{"formula": "Rh9Y2B6", "sg": "P6/mmm, no. 191", "xc": "linear response in r2SCAN", "electron-phonon coupling λ": 0.15}